DFT results

tetragonal AuBaGe$_2$Pd [P4/nmm] was studied in r2SCAN, where its electrons per atom (filled shells, Ba 5p) equals 6.0, its band centre from the Fermi level (filled shells, Ba 5p) equals -13.19 eV, its electrons per atom (filled shells, Pd 4d) equals 9.3, its band centre from the Fermi level (filled shells, Pd 4d) equals -3.34 eV, its electrons per atom (filled shells, Au 5d) equals 9.6 and its band centre from the Fermi level (filled shells, Au 5d) equals -4.76 eV.

Within r2SCAN, monoclinic AlLaNi [P2$_1$/c] is found to have an electrons per atom (filled shells, Al 3p) of 2.2 and a band centre from the Fermi level (filled shells, Al 3p) of -2.09 eV.

Within r2SCAN, V2MoMn [Fm-3m] is found to have an electrons per atom (filled shells, V 3d) of 3.9, a band centre from the Fermi level (filled shells, V 3d) of -1.72 eV, an electrons per atom (filled shells, Mo 4d) of 5.6, a band centre from the Fermi level (filled shells, Mo 4d) of -2.13 eV, an electrons per atom (filled shells, Mn 3d) of 5.7 and a band centre from the Fermi level (filled shells, Mn 3d) of -2.27 eV.

Within r2SCAN, Ca2IrPd3Sb4 [P-4m2] is found to have an electrons per atom (filled shells, Sb 5p) of 3.6 and a band centre from the Fermi level (filled shells, Sb 5p) of -3.77 eV.

Within r2SCAN+rVV10, monoclinic AgCl$_6$KTl [C2] is found to have an electrons per atom (filled shells, K 3p) of 6.0, a band centre from the valence band top (filled shells, K 3p) of -11.77 eV, an electrons per atom (filled shells, Tl 6s) of 1.0, a band centre from the valence band top (filled shells, Tl 6s) of -6.31 eV, an electrons per atom (filled shells, Tl 6p) of 1.3 and an electrons per atom (filled shells, Ag 4d) of 9.5.

Within r2SCAN, orthorhombic MgNiZr [Cmcm] is found to have an electrons per atom (filled shells, Zr 4d) of 3.3, a band centre from the Fermi level (filled shells, Zr 4d) of -2.20 eV, an electrons per atom (filled shells, Ni 3d) of 8.8 and a band centre from the Fermi level (filled shells, Ni 3d) of -2.39 eV.

Within r2SCAN, monoclinic AlCaO$_6$ScSi [P2$_1$/c] is found to have an electrons per atom (filled shells, O 2p) of 5.2 and a band centre from the valence band top (filled shells, O 2p) of -2.10 eV.

Within r2SCAN, orthorhombic La$_2$Pd$_2$Pt [Immm] is found to have an electrons per atom (filled shells, La 5d) of 2.1, a band centre from the Fermi level (filled shells, La 5d) of -2.59 eV, an electrons per atom (filled shells, La 4f) of 0.2, a band centre from the Fermi level (filled shells, La 4f) of -2.46 eV, an electrons per atom (filled shells, Pd 4d) of 9.2 and a band centre from the Fermi level (filled shells, Pd 4d) of -3.19 eV.

monoclinic C$_{17}$H$_{17}$NO$_4$Zn [C2] was studied in r2SCAN+rVV10, where its electrons per atom (filled shells, N 2p) equals 3.8, its band centre from the valence band top (filled shells, N 2p) equals -5.13 eV, its electrons per atom (filled shells, H 1s) equals 0.7, its band centre from the valence band top (filled shells, H 1s) equals -5.59 eV, its electrons per atom (filled shells, Zn 3d) equals 10 and its band centre from the valence band top (filled shells, Zn 3d) equals -4.16 eV.

SrBi3O4I3 [I4mm] was studied in r2SCAN+rVV10, where its electrons per atom (filled shells, Bi 6s) equals 1.8, its band centre from the valence band top (filled shells, Bi 6s) equals -9.99 eV, its electrons per atom (filled shells, Bi 6p) equals 1.5, its band centre from the valence band top (filled shells, Bi 6p) equals -4.61 eV, its electrons per atom (filled shells, O 2p) equals 5.0 and its band centre from the valence band top (filled shells, O 2p) equals -3.47 eV.

Bi2Al4O9 [Pbam] was studied in r2SCAN, where its electrons per atom (filled shells, O 2p) equals 5.1 and its band centre from the valence band top (filled shells, O 2p) equals -2.64 eV.

monoclinic Zn(NO$_3$)$_2$·2H$_2$O [P2$_1$/c] was studied in r2SCAN+rVV10, where its electrons per atom (filled shells, Zn 3d) equals 10, its band centre from the valence band top (filled shells, Zn 3d) equals -4.04 eV, its electrons per atom (filled shells, N 2p) equals 1.8, its band centre from the valence band top (filled shells, N 2p) equals -7.88 eV, its electrons per atom (filled shells, H 1s) equals 0.4 and its band centre from the valence band top (filled shells, H 1s) equals -7.13 eV.